Reported measurements

Pu by measurement -> Sommerfeld coefficient 16 mJ/(mol K²)
Ti by measurement -> Sommerfeld coefficient 3.35 mJ/(mol K²)
CoGa3 (P42/mnm, tetragonal) by measurement -> Sommerfeld coefficient 2.5 mJ/(mol K²)
V0.3Ti0.7 (Im-3m, bcc, normal state) by measurement -> Sommerfeld coefficient 10 mJ/(mol K²)
Cd by measurement -> Sommerfeld coefficient 0.67 mJ/(mol K²)
LaSn3 (Pm-3m, AuCu3 type) by measurement -> Sommerfeld coefficient 11 mJ/(mol K²)
YNi2B2C (normal state) by measurement -> Sommerfeld coefficient 19.02 mJ/(mol K²)
V (normal state, critically selected value) by measurement -> Sommerfeld coefficient 9.9 mJ/(mol K²)
Cr0.3333TiS2 by measurement -> Sommerfeld coefficient 70 mJ/(mol K²)
Na (sample may be partly transformed from bcc to hcp) by measurement -> Sommerfeld coefficient 1.37 mJ/(mol K²)
Sr2RuO4 (layered perovskite) by measurement -> Sommerfeld coefficient 38.99 mJ/(mol K²)
YbCo2Zn20 (heavy fermion, very low temperature value) by measurement -> Sommerfeld coefficient 7999 mJ/(mol K²)
SrRu4Sb12 (Im-3, filled skutterudite, C/T extrapolated to 0 K) by measurement -> Sommerfeld coefficient 11 mJ/(mol K²)
Pd (data above 1 K) by measurement -> Sommerfeld coefficient 9.3 mJ/(mol K²)
CeNi2Ge2 (I4/mmm, ThCr2Si2 type) by measurement -> Sommerfeld coefficient 350 mJ/(mol K²)
Nb0.5V0.5 by measurement -> Sommerfeld coefficient 8.16 mJ/(mol K²)
Mo (enriched isotope Mo-100) by measurement -> Sommerfeld coefficient 1.75 mJ/(mol K²)
Th by measurement -> Sommerfeld coefficient 4.69 mJ/(mol K²)
Hg (α) by measurement -> Sommerfeld coefficient 1.79 mJ/(mol K²)
Cu by measurement -> Sommerfeld coefficient 0.753 mJ/(mol K²)
ZrB2 (P6/mmm) by measurement -> Sommerfeld coefficient 0.93 mJ/(mol K²)
Mn by measurement -> Sommerfeld coefficient 12.6 mJ/(mol K²)
Ti0.75Nb0.25 by measurement -> Sommerfeld coefficient 8.4 mJ/(mol K²)
Ce3Bi4Pt3 (small-gap semiconductor, from extrinsic carriers) by measurement -> Sommerfeld coefficient 9 mJ/(mol K²)
Ag by measurement -> Sommerfeld coefficient 0.66 mJ/(mol K²)
Zr0.7Pd0.3 (amorphous, normal state above Tc; total linear term, includes about 2% from tunnelling states) by measurement -> Sommerfeld coefficient 4.664 mJ/(mol K²)
Zr0.75Nb0.25B2 by measurement -> Sommerfeld coefficient 1.32 mJ/(mol K²)
PuBe13 (extrapolated from high-temperature C/T vs T^2 fit, above low-temperature anomaly) by measurement -> Sommerfeld coefficient 220 mJ/(mol K²)
Ti by measurement -> Sommerfeld coefficient 3.5 mJ/(mol K²)
Pd (fcc) by measurement -> Sommerfeld coefficient 10 mJ/(mol K²)
CeCu4Ga by measurement -> Sommerfeld coefficient 1900.2 mJ/(mol K²)
Eu by measurement -> Sommerfeld coefficient 5.8 mJ/(mol K²)